Simulation summary

AlPd₅Se₂ [I4/mmm, No. 139] by r²SCAN → magnetization M 0.0 μB per atom
scandium oxide fluoride [R-3m, No. 166], (0001)-oriented surface by r2SCAN+rVV10 → surface energy σ 0.6 J m⁻²
Pt₃Ni₃Co₂ [Immm, No. 71] by r²SCAN → shear modulus 90.7 GPa, Young's modulus (Y) 240 GPa, Poisson's ratio 0.33, density 14.5 g/cm³, modulus of hydrostatic compression 231 GPa, universal elastic anisotropy index 1.1
BiY₄S₂ [Cmcm, No. 63] by r2SCAN+rVV10 → ω_p 2.16 eV, v_F,rms 3.84 ×10⁵ m/s, ρ_0 × λ 42.3 ×10⁻¹⁶ Ω m², lowest Drude plasma frequency 1.75 eV, maximum Drude plasma frequency 2.59 eV, product of bulk resistivity and mean free path (ρ_0λ) along the optimal axis 32.7 ×10⁻¹⁶ Ω m²
YLa₇ [Fm-3m, No. 225] by r²SCAN → imaginary part of the interband dielectric function at 3 eV 7.9, imaginary part of the interband dielectric function at 5 eV 2.8
Ga₅Ge₂Bi [Pm, No. 6] by r²SCAN → cell volume per atom 23 Å³/atom
AlFeMnMo [P4mm, No. 99], +1.2% isotropic strain within the (100) plane by HSEsol → cell volume per atom 12 Å³/atom
MgSc2HfO6 [R3] by r²SCAN → electron Fröhlich coupling constant 5.06, E_b (electron polaron) 457 meV, effective longitudinal optical phonon frequency 84 meV
C40 niobium disilicide [P6₂22, No. 180], (10-11)-oriented surface, top layer a half layer of Si, then Si by r²SCAN → work function φ 4.7 eV; vs experiment: NbSi2 (P6222): work function 4.19 eV (298 K)
TaZr₂HfN₄ [P2/m, No. 10] by r²SCAN → electronic DOS in a window of about ±0.2 eV centered on the Fermi energy 0.345 states/eV per atom
rhombohedral C3S by r²SCAN → shortest Si–O bond length 1.62 Å, shortest Ca–O bond length 2.31 Å
1L TiS₃ on a CoSi₂(111) electrode by r2SCAN+rVV10 → rigid work of separation 0.430 J m⁻², out-of-plane spacing between the 2D layer and the electrode 2.928 Å, WF of the contact 5.210 eV, change in E_vac after adding the 2D layer -0.209 eV
C₆H₈O₄Zn [P-1, No. 2] by r2SCAN+rVV10 → second-order elastic constant C11 48.4 GPa, second-order elastic constant C12 17.1 GPa, second-order elastic constant C13 12.7 GPa, second-order elastic constant C22 46.0 GPa, second-order elastic constant C23 10.0 GPa, second-order elastic constant C33 31.7 GPa
Wadsley–Roth Nb₉O₂₅P [I-4, No. 82], p-type carriers by HSE06 + spin-orbit coupling → (PF/τ)_max (300 K) 5.4 ×10¹⁰ W/(m K² s), (PF/τ)_max (600 K) 8.4 ×10¹⁰ W/(m K² s), (PF/τ)_max (900 K) 11 ×10¹⁰ W/(m K² s)
C₅H₉BCl₃CuNO₃ [Cc, No. 9] by r2SCAN+rVV10 → calculated bandgap energy 1.4 eV
MnCuGeS₄ [Imma, No. 74] by r2SCAN + spin-orbit coupling → orbital moment μ_L of Cu for spins parallel to the c axis 0.009 μ_B, orbital moment per Cu atom (M ∥ a) 0.007 μ_B
La₅NS₄ [R-3m, No. 166] by r²SCAN → shortest La–N bond length 2.70 Å, shortest La–S bond length 2.91 Å
YKS₂ [R-3m, No. 166], under biaxial strain of +2% in the (11-20) plane, other dimensions fixed by GGA-PBEsol → energy difference ΔE with respect to the unstrained lattice 6.636 meV/atom, avg. in-plane stress (+ = tension) 2.025 GPa
Au₄MgY [C2/m, No. 12] by r²SCAN → shear modulus 32.7 GPa, Young's modulus (Y) 88.7 GPa, Poisson's ratio 0.36, density 12.9 g/cm³, modulus of hydrostatic compression 100 GPa, universal elastic anisotropy index 1.1
RbFeP2O7 [P21/c] by r2SCAN+U → E_above_hull 0.0 meV/atom, density 3.47 g/cm³
CuNi₅ [P-6m2, No. 187] by r²SCAN → maximum integrated spin magnetization within an atomic sphere 0.81 μ_B
BiSnP₂ [R-3m, No. 166], 119Sn Mössbauer spectroscopy by r²SCAN → isomeric shift of Sn referred to CaSnO₃ or SnO₂ 2.38 mm/s, Mössbauer quadrupole splitting of tin -0.07 mm/s, principal EFG component V_zz at the Sn site 0.89 ×10²¹ V/m², η_Q(Sn) 0.00
Ni₂MnTi₃P₆O₂₄ [R3, No. 146] by r2SCAN+U (remark: without LO-TO splitting) → highest optical phonon frequency at Γ 1254 1/cm
Hf2Sn2S7Se [P3m1], In substituting for Sn (next to 6 S), 1 in 6 by DFT-LDA (remark: doubtful: the moment doesn't fit the electron count, so bands are partly filled on this k-mesh) → net spin magnetic moment per cell 0.823 μ_B, largest atomic spin magnetic moment 0.072 μ_B